DFT results

Within r2SCAN, SrCu2GeS4 (space group P3221) (at 300 K) is found to have a cubic-to-harmonic force ratio in percent at classical thermal displacements of 21, a percentage contribution of four-phonon processes to the scattering of heat-carrying phonons of 8 and a Wigner coherence term as a percentage of total κ_L of 12. BrIRh2Te2 (space group Cm) (calculated at 600 K) was studied in r2SCAN+rVV10, where its cubic-to-harmonic force ratio in percent at classical thermal displacements equals 24, its percentage contribution of four-phonon processes to the scattering of heat-carrying phonons equals 8 and its Wigner coherence term as a percentage of total κ_L equals 3. Within r2SCAN, Ge2Y (space group Cmmm) (calculated at 300 K) is found to have a cubic-to-harmonic force ratio in percent at classical thermal displacements of 21, a percentage contribution of four-phonon processes to the scattering of heat-carrying phonons of 11 and a Wigner coherence term as a percentage of total κ_L of 19. Within r2SCAN, Ca2Ag3TaO6 (space group C2/m) (at 300 K) is found to have a cubic-to-harmonic force ratio in percent at classical thermal displacements of 19, a percentage contribution of four-phonon processes to the scattering of heat-carrying phonons of 19 and a Wigner coherence term as a percentage of total κ_L of 4. inverse spinel magnesium gallate (space group P4_122) (calculated at 600 K) was studied in r2SCAN, where its cubic-to-harmonic force ratio in percent at classical thermal displacements equals 21, its percentage contribution of four-phonon processes to the scattering of heat-carrying phonons equals 5 and its Wigner coherence term as a percentage of total κ_L equals 7. groatite (CaH2Mn2NaO12P3) (calculated at 600 K) was studied in r2SCAN+U, where its cubic-to-harmonic force ratio in percent at classical thermal displacements equals 20, its percentage contribution of four-phonon processes to the scattering of heat-carrying phonons equals 24 and its Wigner coherence term as a percentage of total κ_L equals 52. Within r2SCAN, erbium orthovanadate (ErVO4) (space group I4_1/amd) (calculated at 600 K) is found to have a cubic-to-harmonic force ratio in percent at classical thermal displacements of 19, a percentage contribution of four-phonon processes to the scattering of heat-carrying phonons of 12 and a Wigner coherence term as a percentage of total κ_L of 12. Within r2SCAN, rhodium(III) sulfide (Rh2S3) (space group Pbcn) (calculated at 300 K) is found to have a cubic-to-harmonic force ratio in percent at classical thermal displacements of 11, a percentage contribution of four-phonon processes to the scattering of heat-carrying phonons of 2 and a Wigner coherence term as a percentage of total κ_L of 1. Cs2Ba2US6 (space group C2/m) (at 600 K) was studied in r2SCAN+rVV10, where its cubic-to-harmonic force ratio in percent at classical thermal displacements equals 28, its percentage contribution of four-phonon processes to the scattering of heat-carrying phonons equals 18 and its Wigner coherence term as a percentage of total κ_L equals 20. Within r2SCAN+U, Sr2CoTeO6 (space group P21/c) (at 300 K) is found to have a cubic-to-harmonic force ratio in percent at classical thermal displacements of 15, a percentage contribution of four-phonon processes to the scattering of heat-carrying phonons of 14 and a Wigner coherence term as a percentage of total κ_L of 14. B3LaMgO7 (space group Cmme) (calculated at 300 K) was studied in r2SCAN, where its cubic-to-harmonic force ratio in percent at classical thermal displacements equals 11, its percentage contribution of four-phonon processes to the scattering of heat-carrying phonons equals 6 and its Wigner coherence term as a percentage of total κ_L equals 7. Within r2SCAN, Ba3Ga3TaSi2O14 (space group P321) (at 600 K) is found to have a cubic-to-harmonic force ratio in percent at classical thermal displacements of 22, a percentage contribution of four-phonon processes to the scattering of heat-carrying phonons of 15 and a Wigner coherence term as a percentage of total κ_L of 32. Within r2SCAN, LaLuO3 (space group R-3) (at 300 K) is found to have a cubic-to-harmonic force ratio in percent at classical thermal displacements of 15, a percentage contribution of four-phonon processes to the scattering of heat-carrying phonons of 4 and a Wigner coherence term as a percentage of total κ_L of 5. Within r2SCAN+U, CrRhGeO6 (space group P42nm) (at 600 K) is found to have a cubic-to-harmonic force ratio in percent at classical thermal displacements of 18, a percentage contribution of four-phonon processes to the scattering of heat-carrying phonons of 5 and a Wigner coherence term as a percentage of total κ_L of 4. Al2SSe3Zn (space group P1) (calculated at 600 K) was studied in r2SCAN, where its cubic-to-harmonic force ratio in percent at classical thermal displacements equals 25, its percentage contribution of four-phonon processes to the scattering of heat-carrying phonons equals 13 and its Wigner coherence term as a percentage of total κ_L equals 2. Within r2SCAN+rVV10, Ba5Bi3 (space group P6_3/mcm) (calculated at 300 K) is found to have a cubic-to-harmonic force ratio in percent at classical thermal displacements of 19, a percentage contribution of four-phonon processes to the scattering of heat-carrying phonons of 23 and a Wigner coherence term as a percentage of total κ_L of 23. Within r2SCAN, BaLu2O4 (space group Pnma) (calculated at 600 K) is found to have a cubic-to-harmonic force ratio in percent at classical thermal displacements of 21, a percentage contribution of four-phonon processes to the scattering of heat-carrying phonons of 9 and a Wigner coherence term as a percentage of total κ_L of 15. α-boron suboxide (calculated at 300 K) was studied in r2SCAN, where its cubic-to-harmonic force ratio in percent at classical thermal displacements equals 11, its percentage contribution of four-phonon processes to the scattering of heat-carrying phonons equals 1 and its Wigner coherence term as a percentage of total κ_L equals 0.00. Within r2SCAN+U, GaNi2O6Sb (space group R3) (calculated at 600 K) is found to have a cubic-to-harmonic force ratio in percent at classical thermal displacements of 20, a percentage contribution of four-phonon processes to the scattering of heat-carrying phonons of 8 and a Wigner coherence term as a percentage of total κ_L of 8. molybdenum trifluoride (MoF3) (space group R-3c) (calculated at 600 K) was studied in r2SCAN+U, where its cubic-to-harmonic force ratio in percent at classical thermal displacements equals 28, its percentage contribution of four-phonon processes to the scattering of heat-carrying phonons equals 20 and its Wigner coherence term as a percentage of total κ_L equals 12. Within r2SCAN+rVV10, SbTe (space group P-3m1) (at 300 K) is found to have a cubic-to-harmonic force ratio in percent at classical thermal displacements of 21, a percentage contribution of four-phonon processes to the scattering of heat-carrying phonons of 13 and a Wigner coherence term as a percentage of total κ_L of 12. Within r2SCAN+rVV10, Cl8K2Mg3 (space group C2/m) (calculated at 300 K) is found to have a cubic-to-harmonic force ratio in percent at classical thermal displacements of 24, a percentage contribution of four-phonon processes to the scattering of heat-carrying phonons of 8 and a Wigner coherence term as a percentage of total κ_L of 19. La2NiO6Ti (space group P2_1/c) (calculated at 600 K) was studied in r2SCAN+U, where its cubic-to-harmonic force ratio in percent at classical thermal displacements equals 20, its percentage contribution of four-phonon processes to the scattering of heat-carrying phonons equals 10 and its Wigner coherence term as a percentage of total κ_L equals 27. Within r2SCAN+U, GeMnO5Pr (space group P-1) (calculated at 600 K) is found to have a cubic-to-harmonic force ratio in percent at classical thermal displacements of 21, a percentage contribution of four-phonon processes to the scattering of heat-carrying phonons of 9 and a Wigner coherence term as a percentage of total κ_L of 20. quartz-type boron arsenate (calculated at 600 K) was studied in r2SCAN, where its cubic-to-harmonic force ratio in percent at classical thermal displacements equals 19, its percentage contribution of four-phonon processes to the scattering of heat-carrying phonons equals 23 and its Wigner coherence term as a percentage of total κ_L equals 13. NaO6RuSr3 (space group R-3c) (calculated at 300 K) was studied in r2SCAN, where its cubic-to-harmonic force ratio in percent at classical thermal displacements equals 16, its percentage contribution of four-phonon processes to the scattering of heat-carrying phonons equals 5 and its Wigner coherence term as a percentage of total κ_L equals 7. CoNb2S6 (space group P-1) (calculated at 600 K) was studied in r2SCAN+rVV10, where its cubic-to-harmonic force ratio in percent at classical thermal displacements equals 22, its percentage contribution of four-phonon processes to the scattering of heat-carrying phonons equals 13 and its Wigner coherence term as a percentage of total κ_L equals 8. Within r2SCAN, RhRuF6 (space group R-3) (at 600 K) is found to have a cubic-to-harmonic force ratio in percent at classical thermal displacements of 24, a percentage contribution of four-phonon processes to the scattering of heat-carrying phonons of 17 and a Wigner coherence term as a percentage of total κ_L of 6. Within r2SCAN+rVV10, In7AlP8 (space group F-43m) (at 300 K) is found to have a cubic-to-harmonic force ratio in percent at classical thermal displacements of 17 and a percentage contribution of four-phonon processes to the scattering of heat-carrying phonons of 19. AlGePSr2 (space group P2_1/m) (calculated at 600 K) was studied in r2SCAN+rVV10, where its cubic-to-harmonic force ratio in percent at classical thermal displacements equals 27, its percentage contribution of four-phonon processes to the scattering of heat-carrying phonons equals 16 and its Wigner coherence term as a percentage of total κ_L equals 11. Within r2SCAN+U, MnZr(AsO4)2 (space group I-4m2) (at 600 K) is found to have a cubic-to-harmonic force ratio in percent at classical thermal displacements of 21, a percentage contribution of four-phonon processes to the scattering of heat-carrying phonons of 14 and a Wigner coherence term as a percentage of total κ_L of 18. Within r2SCAN+U, Ca2O3V (space group Immm) (calculated at 600 K) is found to have a cubic-to-harmonic force ratio in percent at classical thermal displacements of 22, a percentage contribution of four-phonon processes to the scattering of heat-carrying phonons of 16 and a Wigner coherence term as a percentage of total κ_L of 4.